Crystal, Space group, Method, Remark, Result, experimental value
C11H13NO2, C2, HSE, -, calculated least direct gap 4.27 eV; calculated band gap with spin-orbit coupling 4.11 eV, -
adamite (Zn2(AsO4)(OH)), -, r2SCANh, -, calculated least direct gap 4.00 eV; density 4.48 g/cm³; energy above competing phases -22 meV/atom, density = 4.32 g/cm³ (adamite)
InSbS4, "P2/m, #10", HSEsol, -, calculated least direct gap 1.55 eV; calculated band gap with spin-orbit coupling 1.19 eV; density 4.29 g/cm³, -
AlGeTe, R-3m, HSE, -, calculated least direct gap 1.26 eV, -
Li2TiGeO5, "P4/nmm, #129", HSE06+D3, -, calculated least direct gap 6.00 eV, -
LiMnIrO6, "C2, #5", HSE, -, calculated least direct gap 0.84 eV, -
K3Pm2TmSe6, "C2/m, #12", HSE, 4f levels left out, calculated least direct gap 3.16 eV, -
C8H10N4, "P2_1/c, #14", HSE, -, calculated least direct gap 3.98 eV; calculated band gap with spin-orbit coupling 3.89 eV, -
BaGa2GeSe6, "P1, #1", r2SCAN+rVV10, -, calculated least direct gap 2.38 eV, "BaGa2GeSe6 (trigonal, R3): band gap = 2.22 eV"
rhombohedral GaF3, -, HSE, -, calculated least direct gap 7.90 eV, band gap = 9.6 eV (rhombohedral)
Li4Yb3Si2N6, "C2/m, #12", HSE, -, calculated least direct gap 1.66 eV; calculated band gap with spin-orbit coupling 1.09 eV; calculated least direct gap with spin-orbit coupling 1.16 eV, -
K3AgZr2Se6, "C2/m, #12", HSE, -, calculated least direct gap 2.03 eV; calculated band gap with spin-orbit coupling 1.96 eV, -